Computed values

Compound	Space group	Theory	Result
C16H21NOTi	P-1	r²SCAN+rVV10	electrons per atom (filled shells, C 2p) 2.9; band centre from the valence band top (filled shells, C 2p) -5.10 eV; electrons per atom (filled shells, O 2p) 4.1; band centre from the valence band top (filled shells, O 2p) -6.14 eV
BaAg2Al	P63/mmc	r2SCAN meta-GGA	colour CIELAB (L*) 85; colour CIELAB (a*) -3; colour CIELAB (b*) 18; colour CIELAB (C*) 18